First-principles data

r2SCAN predicts that Mg<sub>2</sub>O<sub>8</sub>OsRu in No. 3 (remark: doubtful) has a cell volume V (12 atoms) of 129.4 Å³.
MACE-MPA-0 (machine-learned potential) predicts that CdFe<sub>4</sub>O<sub>8</sub>Zn in No. 216 (remark: not the ground state) has a cell volume V of 665.2 Å³ and a number of formula units Z of 4.
PBEsol predicts that ordered Sn<sub>0.375</sub>Ge<sub>0.4375</sub>Si<sub>0.1875</sub> in No. 6 has a unit cell volume of 422.9 Å³, a number of atoms in the cell of 16 and a volume per atom of 26.43 Å³.
r2SCAN predicts that Ge<sub>2</sub>IrPtTi<sub>2</sub> in No. 115 has a unit cell volume of 104.9 Å³, a number of atoms in the cell of 6 and a volume per atom of 17.48 Å³.
HSE06 predicts that rosiaite (lead metaantimonate) has a unit cell volume of 132.8 Å³, a number of atoms in the cell of 9 and a volume per atom of 14.75 Å³.
PET-OMat-S (machine-learned potential) predicts that GeSi<sub>3</sub>Ti<sub>2</sub>V<sub>2</sub> in No. 42 has a cell volume of 461.4 Å³, a number of formula units Z of 4 and a volume per atom of 14.42 Å³.
PBEsol gives La4Cu6ZnCdSn8 in I-42m a unit cell volume of 862.1 Å³, a number of formula units Z of 2 and a volume per atom of 21.55 Å³.
r2SCAN gives LuNi<sub>4</sub>P<sub>2</sub> in No. 136 a unit cell volume (14 atoms) of 173.3 Å³.
r2SCAN predicts that CaCsF<sub>4</sub>K in No. 107 has a cell volume (Z = 2) of 279.3 Å³.
PBEsol predicts that O<sub>9</sub>TeW<sub>2</sub> in No. 65 has a cell volume V (Z = 2) of 356.9 Å³ and a volume per atom of 14.87 Å³.
PBEsol gives Cl<sub>2</sub>HK<sub>3</sub> in No. 164 a volume of the unit cell of 167.3 Å³ and a number of formula units Z of 1.
PBE+U gives manganous oxide (MnO) in No. 31 a volume of the unit cell (Z = 10) of 290.6 Å³.
PBE predicts that Tb3Ni2SnGe2 in Cmcm has a unit cell volume of 656.0 Å³, a number of atoms in the cell of 32 and a volume per atom of 20.50 Å³.
SOGGA11 predicts that Fe5IrSi2 in P-4m2 has a unit cell volume (Z = 1) of 96.29 Å³.
rVV10 gives monoclinic benzene (C<sub>6</sub>H<sub>6</sub>) (remark: doubtful: two programs disagree under rVV10) a volume of the conventional unit cell (24 atoms) of 220.5 Å³.
MACE-MPA-0 (machine-learned potential) predicts that BiGeMg<sub>10</sub> in No. 5 has a volume of the unit cell of 549.1 Å³ and a number of atoms in the cell of 24.
PBE0 gives CsBiF6 in R-3 a unit cell volume (hexagonal axes, 24 atoms) of 494.2 Å³ and a volume per atom of 20.59 Å³.
WC gives chalcopyrite magnesium silicon nitride a unit cell volume of 170.7 Å³ and a number of atoms in the cell of 16.
PBE predicts that CdMgO<sub>6</sub>Zn<sub>4</sub> in No. 8 has a conventional cell volume (24 atoms) of 313.1 Å³.
PET-OMat-S (machine-learned potential) predicts that ordered CdS<sub>0.8</sub>Se<sub>0.2</sub> in No. 160 has a unit cell volume (hexagonal axes, 30 atoms) of 806.0 Å³ and a volume per atom of 26.87 Å³.
PBEsol gives C<sub>2</sub>GeSi<sub>2</sub> in No. 8 a unit cell volume of 244.9 Å³ and a number of formula units Z of 4.
r2SCAN gives GeSc<sub>2</sub>Se in No. 59 a cell volume of 167.0 Å³ and a number of atoms in the cell of 8.
r2SCAN predicts that normal spinel dizinc stannate has a unit-cell volume (56 atoms) of 644.8 Å³.
rigid-ion Morse (force field) predicts that ordered Sn<sub>0.5</sub>Si<sub>0.5</sub>O<sub>2</sub> in No. 113 has a unit-cell volume of 120.9 Å³ and a number of atoms in the cell of 12.
r2SCAN predicts that BiCl<sub>2</sub>LaO<sub>2</sub> in No. 129 has a unit-cell volume of 231.4 Å³ and a number of formula units Z of 2.
PBEsol gives Pd<sub>3</sub>PtS<sub>4</sub> in No. 69 a cell volume of 587.5 Å³, a number of formula units Z of 4 and a volume per atom of 18.36 Å³.
r2SCAN gives chernovite (yttrium orthoarsenate) a unit cell volume of 314.6 Å³ and a number of formula units Z of 4.
PBEsol predicts that ErScP₂O₈ in I-4m2, No. 119 has a cell volume (Z = 2) of 267.5 Å³ and a volume per atom of 11.15 Å³.
PET-OMat-S (machine-learned potential) predicts that NbAu5 in P2/m has a unit cell volume (6 atoms) of 108.2 Å³.
r2SCAN predicts that Cs<sub>2</sub>F<sub>7</sub>Ir in No. 15 has a unit cell volume of 732.4 Å³ and a number of atoms in the cell of 40.
HSE06 predicts that strontium thioaluminate (SrAl<sub>2</sub>S<sub>4</sub>) in No. 97 has a volume of the conventional unit cell of 331.0 Å³, a number of formula units Z of 2 and a volume per atom of 23.64 Å³.
MACE-MPA-0+D3(BJ) (machine-learned potential) gives Cl<sub>6</sub>GeRbV in No. 149 a volume of the unit cell (Z = 1) of 269.7 Å³.